Simulation summary

Formula  Symmetry  Functional  Result
CGa4O4  Cmc21, no. 36  vdW-DF2  cell volume V 534.1 Å³; number of formula units Z 4
BaBr2HgO2Pb  Cm, no. 8  MACE-MPA-0+D3(BJ) (machine-learned potential)  cell volume 353.3 Å³; number of atoms in the cell 14